DFT results

## orthorhombic Ba2CaAs2 (Cmc21)
PBEsol results
unit-cell volume (20 atoms): 692.8 Å³
volume per atom: 34.64 Å³

## cubic LiNiCr4S8 (F-43m)
r2SCAN results
unit-cell volume: 971.0 Å³
number of formula units Z: 4

## rhombohedral Pb2CGe (R3m)
PBEsol results
unit-cell volume (hexagonal axes, 12 atoms): 296.4 Å³

## Co3IrPd2 (Amm2)
r2SCAN results
unit-cell volume (12 atoms): 156.0 Å³